DFT results

Li2ClF (#123) by LDA => conventional cell volume (Z = 1) 48.50 Å³, volume per atom 12.13 Å³